With PBEsol+Gutzwiller, we obtain for hexagonal barium cobaltite a DFT+Gutzwiller mass renormalization of 1.29, a γ per f.u. (Gutzwiller) of 23.9 mJ/(mol K²) and a single-component local moment m_rms of the most magnetic site within the Gutzwiller approximation (GA) of 1.47 μB.